Simulation summary

r2SCAN predicts that CoPtGe (P21/m) has a mean atoms-in-molecules (AIM) charge on Co of 0.24 e, a mean atoms-in-molecules (AIM) charge on Pt of -0.64 e and a mean atoms-in-molecules (AIM) charge on Ge of 0.40 e.

r2SCAN gives V3SiS6 (P6_3/mcm, No. 193) a mean atoms-in-molecules (AIM) charge on V of 1.39 e, a mean atoms-in-molecules (AIM) charge on Si of 2.03 e and a mean atoms-in-molecules (AIM) charge on S of -1.03 e.

r2SCAN predicts that Sc4Pd2CuAu (R-3m, No. 166) has a mean atoms-in-molecules (AIM) charge on Sc of 1.59 e, a mean atoms-in-molecules (AIM) charge on Pd of -1.68 e, a mean atoms-in-molecules (AIM) charge on Cu of -1.23 e and a mean atoms-in-molecules (AIM) charge on Au of -1.78 e.

r2SCAN+rVV10 predicts that C14H14CoN2O8 (P-1) has a mean atoms-in-molecules (AIM) charge on N of -0.75 e, a mean atoms-in-molecules (AIM) charge on H of 0.28 e, a mean atoms-in-molecules (AIM) charge on Co of 1.46 e, a mean atoms-in-molecules (AIM) charge on C of 0.36 e and a mean atoms-in-molecules (AIM) charge on O of -1.12 e.